DFT results

Q: What does HSE06 + spin-orbit coupling give for electron carriers in La₂MgO₄ (Cmce, orthorhombic)?
A: The Seebeck coefficient (1e+18 cm⁻³ doping, 300 K) is -486 μV/K, the Seebeck coefficient (1e+19 cm⁻³ doping, 300 K) is -290 μV/K, the Seebeck coefficient (1e+20 cm⁻³ doping, 300 K) is -114 μV/K and the Seebeck coefficient (1e+21 cm⁻³ doping, 300 K) is -26 μV/K.